First-principles data

triclinic Mn$_2$Al$_{13}$ in No. 2 by r2SCAN → magnetic moment 0.00 μB per formula unit
orthorhombic CdZn$_3$Sb$_2$Te$_3$ in No. 17 by r2SCAN+rVV10 → magnetic moment 0.00 μB per formula unit